Simulation summary

Nb$_{12}$AlSi$_{5}$C$_{6}$ in P-62m
functional: PET-OMAD-S (machine-learned potential)
unit cell volume: 331.4 Å³
number of atoms in the cell: 24
volume per atom: 13.81 Å³